Computed values

SevenNet-l3i5 (machine-learned potential) run on FePbO₂ (space group P4/mmm, tetragonal) (remark: doubtful: it relaxed to a cell whose proportions differ from the given one's by over 8%) finished: unit cell volume (4 atoms) = 59.78 Å³